1. cubic Ir₃Cr (space group #221), (3 1 1) surface plane, t_film = 5.7 Å: r2SCAN average nearest-neighbor distance ⟨d_NN⟩ 2.590 Å, slab thickness d between the centres of the outermost atoms 4.366 Å, min. internuclear distance 2.572 Å
2. B19 RhMo (space group #51), +4.5% shear, axes [100] and [001]: r2SCAN average nearest-neighbor distance ⟨d_NN⟩ 2.657 Å, minimum first-shell coordination distance d_min of Mo 2.622 Å, distance from molybdenum to the furthest atom in its first coordination sphere 2.903 Å